Computed values

## BaGeSi3O9 (P-6c2, no. 188), interstitial oxygen
r2SCAN with HSE06 band edges results
remark: further charges may be stable
no. of unpaired e⁻ (charge 0): 0.00
no. of unpaired e⁻ (charge -1): 1
no. of unpaired e⁻ (charge -2): 0.00